First-principles data

GaCuMgSc (#216) / DFT (r2SCAN) / shear modulus of elasticity: 46.5 GPa / E-modulus: 117 GPa / Poisson coefficient: 0.26 / density ρ: 4.97 g/cm3 / hydrostatic bulk modulus: 82.0 GPa / elastic anisotropy index Aᵁ: 1.5
Ag₂BaS₂ (#141) / r2SCAN+rVV10 / shear modulus of elasticity: 14.3 GPa / E-modulus: 38.5 GPa / Poisson coefficient: 0.35 / density ρ: 5.30 g/cm3 / hydrostatic bulk modulus: 39.5 GPa / elastic anisotropy index Aᵁ: 2.8
Be₄ZnTe₅ (#156) / DFT (r2SCAN) / shear modulus of elasticity: 37 GPa / E-modulus: 92 GPa
Ba₇RhB₆O₁₈ (#148) / DFT (r2SCAN) / shear modulus of elasticity: 30.2 GPa / E-modulus: 79.4 GPa / Poisson coefficient: 0.31 / density ρ: 5.01 g/cm3 / hydrostatic bulk modulus: 69.2 GPa / elastic anisotropy index Aᵁ: 0.14